Task: estimate the r²SCAN+rVV10 result for C16H16O2S (P-1).
Answer: elastic constant (C11) 24.6 GPa, elastic constant (C12) 6.7 GPa, elastic constant (C13) 7.0 GPa, elastic constant (C22) 28.5 GPa, elastic constant (C23) 12.3 GPa and elastic constant (C33) 22.2 GPa

Q: What does r²SCAN+rVV10 give for BaSrNi3 (P3m1)?
A: The elastic constant (C11) is 112 GPa, the elastic constant (C12) is 38.3 GPa, the elastic constant (C13) is 6.9 GPa, the elastic constant (C33) is 47.9 GPa, the elastic constant (C44) is 2.2 GPa and the elastic constant (C14) is -0.5 GPa.

Q: What does r²SCAN+rVV10 give for bismuth gallium selenide (Bi3GaSe6) (Cmc2_1, #36)?
A: The elastic constant (C11) is 89.0 GPa, the elastic constant (C12) is 28.9 GPa, the elastic constant (C13) is 46.0 GPa, the elastic constant (C22) is 73.0 GPa, the elastic constant (C23) is 36.7 GPa and the elastic constant (C33) is 76.2 GPa.

Q: What does r2SCAN meta-GGA give for the Sc-Mn-Ni-Ga compound Sc2MnNiGa4 (Amm2, #38)?
A: The elastic constant (C44) is 39.9 GPa, the elastic constant (C55) is 74.4 GPa and the elastic constant (C66) is 94.5 GPa.

Q: What does r2SCAN meta-GGA give for Ta5Si3N (P6_3/mcm, #193)?
A: The elastic constant (C11) is 453 GPa, the elastic constant (C12) is 157 GPa, the elastic constant (C13) is 149 GPa, the elastic constant (C33) is 368 GPa and the elastic constant (C44) is 126 GPa.

Q: What does r2SCAN meta-GGA give for ZnMoO4 (zinc molybdate) (P2/c, #13)?
A: The elastic constant (C11) is 235 GPa, the elastic constant (C12) is 99.7 GPa, the elastic constant (C13) is 121 GPa, the elastic constant (C22) is 188 GPa, the elastic constant (C23) is 111 GPa and the elastic constant (C33) is 286 GPa.

Q: What does r²SCAN+rVV10 give for C16H14CoN4O2S2 (P-1, #2)?
A: The elastic constant (C44) is 11.4 GPa, the elastic constant (C55) is 3.5 GPa, the elastic constant (C66) is 7.5 GPa, the elastic constant (C14) is -2.5 GPa, the elastic constant (C15) is 1.0 GPa and the elastic constant (C16) is 6.9 GPa.

Task: estimate the r²SCAN+rVV10 result for CH2N4 (P1).
Answer: elastic constant (C44) 18.8 GPa, elastic constant (C55) 10.4 GPa, elastic constant (C66) 11.0 GPa, elastic constant (C14) -4.3 GPa, elastic constant (C15) -2.1 GPa and elastic constant (C16) 0.5 GPa

Task: estimate the r2SCAN meta-GGA result for the Ti-Au-Al compound Ti3AuAl2 (Cmmm, #65).
Answer: elastic constant (C44) 103 GPa, elastic constant (C55) 102 GPa and elastic constant (C66) 98.7 GPa

Q: What does r2SCAN meta-GGA give for the Th-Sn compound Th5Sn3 (P6_3/mcm, #193)?
A: The elastic constant (C11) is 138 GPa, the elastic constant (C12) is 66.0 GPa, the elastic constant (C13) is 35.0 GPa, the elastic constant (C33) is 139 GPa and the elastic constant (C44) is 32.8 GPa.

Q: What does r2SCAN meta-GGA give for the Nb-Pt-Ga compound NbPtGa (F-43m, #216)?
A: The elastic constant (C11) is 251 GPa, the elastic constant (C12) is 148 GPa and the elastic constant (C44) is 95.2 GPa.

Task: estimate the r²SCAN+rVV10 result for C10H12Cl2CuO6 (C2/c, #15).
Answer: elastic constant (C46) 0.5 GPa

Task: estimate the r2SCAN meta-GGA result for vanadium iron arsenide (VFeAs2) (Pmn2_1, #31).
Answer: elastic constant (C44) 94.5 GPa, elastic constant (C55) 84.7 GPa and elastic constant (C66) 124 GPa

Q: What does r²SCAN+U give for strontium cobalt ruthenium oxide (Sr3Co2RuO9) (P1, #1)?
A: The elastic constant (C11) is 256 GPa, the elastic constant (C12) is 109 GPa, the elastic constant (C13) is 99.3 GPa, the elastic constant (C22) is 244 GPa, the elastic constant (C23) is 91.0 GPa and the elastic constant (C33) is 262 GPa.

Q: What does r²SCAN+rVV10 give for Er(IO3)3·2H2O (P-1)?
A: The elastic constant (C24) is -7.7 GPa, the elastic constant (C25) is 3.7 GPa, the elastic constant (C26) is -2.5 GPa, the elastic constant (C34) is -7.8 GPa, the elastic constant (C35) is -0.6 GPa and the elastic constant (C36) is 1.8 GPa.

Q: What does r2SCAN meta-GGA give for the Zr-Ru-Al compound ZrRu5Al4 (P4/mmm, #123)?
A: The elastic constant (C11) is 338 GPa, the elastic constant (C12) is 145 GPa, the elastic constant (C13) is 142 GPa, the elastic constant (C33) is 361 GPa, the elastic constant (C44) is 90.1 GPa and the elastic constant (C66) is 108 GPa.

Q: What does r²SCAN+rVV10 give for La2NTe (Cccm, #66)?
A: The elastic constant (C44) is 19.5 GPa, the elastic constant (C55) is 35.2 GPa and the elastic constant (C66) is 27.4 GPa.

Q: What does r2SCAN meta-GGA give for ZnBeGe2N4 (I-4, #82)?
A: The elastic constant (C16) is 0.5 GPa.

Task: estimate the r²SCAN+rVV10 result for antifluorite rubidium selenide (Fm-3m, #225).
Answer: elastic constant (C11) 26.4 GPa, elastic constant (C12) 11.4 GPa and elastic constant (C44) 6.0 GPa

Q: What does r2SCAN meta-GGA give for the Au-Pb compound AuPb2 (I4/mcm, #140)?
A: The elastic constant (C11) is 75.1 GPa, the elastic constant (C12) is 54.8 GPa, the elastic constant (C13) is 56.2 GPa, the elastic constant (C33) is 86.0 GPa, the elastic constant (C44) is 12.0 GPa and the elastic constant (C66) is 11.3 GPa.

Q: What does r2SCAN meta-GGA give for tantalum vanadium boride (TaV2B6) (P6/mmm, #191)?
A: The elastic constant (C11) is 678 GPa, the elastic constant (C12) is 123 GPa, the elastic constant (C13) is 157 GPa, the elastic constant (C33) is 489 GPa and the elastic constant (C44) is 229 GPa.

Task: estimate the r²SCAN+U result for SrLaCrSnO6 (Pc, #7).
Answer: elastic constant (C44) 94.8 GPa, elastic constant (C55) 90.0 GPa, elastic constant (C66) 87.2 GPa, elastic constant (C15) -2.1 GPa, elastic constant (C25) 0.6 GPa and elastic constant (C35) 0.9 GPa

Q: What does r2SCAN meta-GGA give for B2 LiPd?
A: The elastic constant (C11) is 107 GPa, the elastic constant (C12) is 69.4 GPa and the elastic constant (C44) is 44.2 GPa.

Task: estimate the r2SCAN meta-GGA result for SrAg2GeS4 (I222, #23).
Answer: elastic constant (C44) 19.1 GPa, elastic constant (C55) 19.9 GPa and elastic constant (C66) 19.2 GPa

Task: estimate the r2SCAN meta-GGA result for Sc8GeTe4Se3 (R-3m, #166).
Answer: elastic constant (C11) 132 GPa, elastic constant (C12) 40.3 GPa, elastic constant (C13) 51.7 GPa, elastic constant (C33) 125 GPa, elastic constant (C44) 58.4 GPa and elastic constant (C14) -18.7 GPa

Q: What does r2SCAN meta-GGA give for Pd8As (I4/mmm) (remark: elastically unstable)?
A: The elastic constant (C11) is 255 GPa, the elastic constant (C12) is 115 GPa, the elastic constant (C13) is 169 GPa, the elastic constant (C33) is 195 GPa, the elastic constant (C44) is 52.4 GPa and the elastic constant (C66) is -3.8 GPa.

Task: estimate the r2SCAN meta-GGA result for Au3In2Sn2 (C2/m).
Answer: elastic constant (C11) 103 GPa, elastic constant (C12) 69.7 GPa, elastic constant (C13) 62.0 GPa, elastic constant (C22) 63.3 GPa, elastic constant (C23) 47.8 GPa and elastic constant (C33) 97.7 GPa

Q: What does r2SCAN meta-GGA give for the Fe-Ir compound FeIr4 (I4/m, #87)?
A: The elastic constant (C11) is 517 GPa, the elastic constant (C12) is 206 GPa, the elastic constant (C13) is 240 GPa, the elastic constant (C33) is 474 GPa, the elastic constant (C44) is 223 GPa and the elastic constant (C66) is 205 GPa.

Q: What does r2SCAN meta-GGA give for MgTaRu2 (P4/mmm)?
A: The elastic constant (C11) is 377 GPa, the elastic constant (C12) is 129 GPa, the elastic constant (C13) is 102 GPa, the elastic constant (C33) is 258 GPa, the elastic constant (C44) is 74.5 GPa and the elastic constant (C66) is 105 GPa.

Q: What does r²SCAN+rVV10 give for strontium lanthanum selenide (SrLa4Se5) (C2/m, #12)?
A: The elastic constant (C44) is 30.7 GPa, the elastic constant (C55) is 45.2 GPa, the elastic constant (C66) is 66.6 GPa, the elastic constant (C15) is -10.1 GPa, the elastic constant (C25) is -21.6 GPa and the elastic constant (C35) is 29.9 GPa.

Q: What does r2SCAN meta-GGA give for Ba2(TeO2)(TeO3) (Pm, #6)?
A: The elastic constant (C11) is 84.0 GPa, the elastic constant (C12) is 41.8 GPa, the elastic constant (C13) is 24.2 GPa, the elastic constant (C22) is 87.7 GPa, the elastic constant (C23) is 23.4 GPa and the elastic constant (C33) is 65.4 GPa.

Q: What does r²SCAN+rVV10 give for bismuth tin sulfide (BiSn4S7) (Cm, #8)?
A: The elastic constant (C44) is 16.4 GPa, the elastic constant (C55) is 17.9 GPa, the elastic constant (C66) is 37.9 GPa, the elastic constant (C15) is -1.2 GPa, the elastic constant (C25) is 2.0 GPa and the elastic constant (C35) is 3.5 GPa.